[r²SCAN] Zr6Ir2N (P21/c): volume of the unit cell = 350.3 Å³, number of atoms in the cell = 18, volume per atom = 19.46 Å³